In experiments on CaTiO3 (Pnma), the size of the birefringence is 0.017 (perovskite, at 589 nm) and the refractive index is 2.34 (perovskite, natural mineral). Calculations on perovskite CaTiO₃ in No. 62 with HSE06, on the structure from r2SCAN+rVV10, of the electrons alone, at long wavelengths yield a HSE06 birefringence of 0.008 and a HSE06 refractive index of 2.237.